First-principles data

[r2SCAN+rVV10] NpH3CPO5 (space group P-1, no. 2): elastic shear modulus = 16.2 GPa, Young's modulus of elasticity = 40.6 GPa, Poisson's ratio ν = 0.25, crystallographic density Dx = 4.21 g cm⁻³, bulk modulus = 7.7 GPa, universal elastic anisotropy (AU) = 17
[r2SCAN] CuGa2O4 (space group P4122, no. 91): convex hull distance ΔE_hull = 41 meV atom⁻¹, atomization energy per atom = 4.66 eV atom⁻¹, crystallographic density Dx = 6.19 g cm⁻³; vs experimental value: CuGa2O4 (spinel, Fd-3m): density 6.17 g/cm³ (X-ray density)
[r2SCAN] Ag2BrH6IN2 (space group Pm, no. 6): lowest zone-center optical phonon frequency (negative if imaginary) = 28.24 cm-1, ε∞ (isotropic average) = 3.606, n∞ (orientational average) = 1.899
[r2SCAN+rVV10] MgCu2(111) (Fd-3m) on ZrSe2(0001) (P-3m1): shortest interfacial contact distance = 2.46 Å, interfacial dipole = -1.28 eV
[PBEsol] Bi3PPd8 (space group Cm, no. 8): DOS near EF (about ±0.4 eV) = 0.377 states/eV per atom
[r2SCAN with HSE06 band edges] T2-Al2C2Mg, V_C, in the growth that favours it most: formation energy in the +2 charge state with the Fermi level at the valence band maximum = -0.32 eV, formation energy in the +1 charge state with the Fermi level at the valence band maximum = 1.38 eV, formation energy in the 0 charge state with the Fermi level at the valence band maximum = 3.26 eV, formation energy in the -1 charge state with the Fermi level at the valence band maximum = 5.48 eV, formation energy in the -2 charge state with the Fermi level at the valence band maximum = 7.83 eV, formation energy in the -3 charge state with the Fermi level at the valence band maximum = 10.79 eV
[AM05] NbPt4 (space group I4/m, no. 87) (remark: doubtful: it includes the strain energy of another functional's geometry): formation energy per atom = -0.51 eV atom⁻¹
[r2SCAN] Be13Hf (space group Fm-3c, no. 226): volume = 8.8 Å³ per atom
[r2SCAN] Sr2NiP2 (space group C2/m): real part of the relative permittivity at 633 nm = 5.1, imaginary permittivity ε″ at 633 nm = 9.3
[r2SCAN] La2Sn2Sr (space group P4/mbm, no. 127): imaginary dielectric function ε2 (interband only) at 3 eV = 12, imaginary dielectric function ε2 (interband only) at 5 eV = 6.7
[r2SCAN+rVV10] K3Pm2S6Tb (space group C2/m, no. 12): volume = 26.6 Å³ per atom
[r2SCAN] Al8ErMn4 (space group I4/mmm, no. 139), (100) slab, Al-terminated, with Al and 4 Mn beneath and, on the other side, ErAl4-terminated, with Al beneath: γ_avg = 1.58 J m-2, average of the principal surface stresses (mean of both faces, tension positive) = 0.3 N/m